Calculated properties

[MS2] zinc-blende GeSi in F-43m, no. 216: unit cell volume = 171.2 Å³, number of formula units Z = 4
[DFT (r2SCAN)] orthorhombic FeIn2Ti6 in Amm2, no. 38: unit cell volume (Z = 2) = 318.2 Å³
[DFT (PBE)] hcp Ir: unit cell volume = 29.17 Å³, number of atoms in the cell = 2
[r2SCAN+rVV10] Sn2O(CN2) in Pccn: unit cell volume (24 atoms) = 395.3 Å³
[DFT (r2SCAN)] γ-O5Ti3: unit cell volume = 341.8 Å³, number of formula units Z = 4
[DFT (r2SCAN)] hexagonal La2NS in P6_3/mmc, no. 194: unit cell volume = 176.4 Å³, number of atoms in the cell = 8, volume per atom = 22.05 Å³
[PBE+D3(BJ)] trigonal ordered W0.5Mo0.5S0.25Se1.75 in P3m1, no. 156: unit cell volume = 233.0 Å³, number of atoms in the cell = 12
[DFT (PBEsol)] W2Fe3Si in P63/mmc: unit cell volume (Z = 2) = 144.4 Å³
[DFT (PBEsol)] tetragonal RhSn2 in I4/mcm, no. 140: unit cell volume (12 atoms) = 232.9 Å³, volume per atom = 19.41 Å³
[PET-MAD-S 1.6 (machine-learned potential)] orthorhombic O2Si in Pna2_1, no. 33: unit cell volume (12 atoms) = 175.7 Å³
[DFT (PBEsol)] Mg3Sn2O5 in I4/mmm: unit cell volume (Z = 2) = 277.6 Å³
[r2SCAN+rVV10] tetragonal BaIn2Se6Si in I422, no. 97: unit cell volume (40 atoms) = 1228 Å³
[r2SCAN+rVV10] rhombohedral GaTe2Tm in R-3m, no. 166: unit cell volume (hexagonal axes, Z = 3) = 358.7 Å³
[AM05] monoclinic AlGaIn2Se4 in Pm, no. 6: unit cell volume = 197.6 Å³, number of formula units Z = 1
[rVV10] rhombohedral RaSSrTe in R3m, no. 160: unit cell volume (hexagonal axes, 12 atoms) = 444.1 Å³, volume per atom = 37.01 Å³
[DFT (PBE)] monoclinic Al8As10GaIn in Cm, no. 8: unit cell volume = 964.2 Å³, number of formula units Z = 2
[r2SCAN+rVV10] hexagonal AgAlO2 in P6_3/mmc, no. 194: unit cell volume = 87.28 Å³, number of atoms in the cell = 8
[r2SCAN+rVV10] tetragonal Br3OTa in P4_2/mnm, no. 136: unit cell volume = 515.6 Å³, number of formula units Z = 4
[r2SCAN+rVV10] triclinic PbS8SnW2 in P1, no. 1: unit cell volume = 260.5 Å³, number of formula units Z = 1
[PET-OMAD-S (machine-learned potential)] orthorhombic ordered Sc0.5In0.5N in Cmmm, no. 65: unit cell volume (24 atoms) = 285.6 Å³, volume per atom = 11.90 Å³
[hybrid DFT (HSE06)] HfCuAl2 in P4/mmm: unit cell volume (Z = 1) = 64.42 Å³
[SevenNet-l3i5 (machine-learned potential)] Ti2Co2Cu2PbAl in P-4m2: unit cell volume = 112.2 Å³, number of atoms in the cell = 8, volume per atom = 14.02 Å³
[DFT (PBEsol)] orthorhombic Al4Co2NiPt in Pmm2, no. 25: unit cell volume (8 atoms) = 98.00 Å³, volume per atom = 12.25 Å³
[DFT (PBEsol)] orthorhombic RuTaW4 in Cmm2, no. 35: unit cell volume (Z = 2) = 187.4 Å³
[HSE06+D3] monoclinic ordered Mg0.5Cd0.5GeN2 in Pc, no. 7: unit cell volume (16 atoms) = 193.6 Å³
[DFT (PBEsol)] rhombohedral Al2Ta3W3 in R32, no. 155: unit cell volume (hexagonal axes) = 386.4 Å³, number of formula units Z = 3, volume per atom = 16.10 Å³
[DFT (r2SCAN)] orthorhombic Mg3O8V2 in Cmce, no. 64: unit cell volume = 569.4 Å³, number of formula units Z = 4, volume per atom = 10.95 Å³
[r2SCAN+U] SrMo2(PO4)3 in P-1: unit cell volume (Z = 2) = 492.8 Å³
[r2SCAN+rVV10] LiSeH in P-3m1: unit cell volume = 118.4 Å³, number of atoms in the cell = 6
[DFT (r2SCAN)] NiGe in P213: unit cell volume = 101.9 Å³, number of formula units Z = 4, volume per atom = 12.73 Å³
[PET-OMat-S+D3(BJ) (machine-learned potential)] trigonal KPS2 in P-3m1, no. 164: unit cell volume (4 atoms) = 83.54 Å³, volume per atom = 20.88 Å³
[DFT (r2SCAN)] AgScSe2 in P212121: unit cell volume = 357.3 Å³, number of formula units Z = 4